rubidium tetrafluoroaluminate (Amm2, #38) | r2SCAN | electronic permittivity: 1.94 | lowest optical vibration at Γ: 88 cm⁻¹ | highest vibration at Γ, with the longitudinal shift: 794 cm⁻¹ | mean frequency of the polar vibrations: 157 cm⁻¹